- orthorhombic magnesium silicon nitride: PBE+D3(BJ) volume of the conventional unit cell 171.5 Å³, number of formula units Z 4, volume per atom 10.72 Å³
- trigonal GaAl₂Sb₃ (space group P3m1, #156): PBEsol cell volume 174.5 Å³, number of atoms in the cell 6